Calculated properties

We ran DFT-r2SCAN on Bi2InO6 (space group P321) and found that its bare Drude plasma energy is 2.34 eV, its lowest unscreened intraband plasma energy over electric-field directions is 1.97 eV, its lowest bulk plasmon energy is 1.18 eV, its spectral width of the transmission window above the plasmon is 0.23 eV, its solar absorptance of an opaque sample is 74 % and its visible light transmittance of a 10 nm film is 72 %.
We ran r²SCAN+rVV10 on Ba5AuP (barium gold phosphide) (space group P21/m) (remark: metallic, and in good metals electrons carry most of the heat) and found that its bulk modulus divided by modulus of rigidity is 2.20, its speed of sound (longitudinal) is 2.19 km s⁻¹, its transverse acoustic velocity is 1.17 km s⁻¹, its average sound speed v_avg is 1.30 km s⁻¹, its Debye temperature T_D is 106 K and its glass limit of κ_lat is 0.19 W/m-K.
We ran r²SCAN+rVV10 with HSE06 band edges on Fm-3m Co2FeAl(111) on P-3m1 La2O3(0001) (remark: this method failed a lab check: a barrier's change between two metals on one substrate) and found that its electron barrier height is 1.34 eV and its hole barrier height is 3.94 eV.
We ran DFT-r2SCAN on HfCu2Ag (space group Fm-3m) and found that its avg. Bader vol. (Hf) is 13.7 Å³, its avg. Bader vol. (Cu) is 14.5 Å³ and its avg. Bader vol. (Ag) is 17.8 Å³.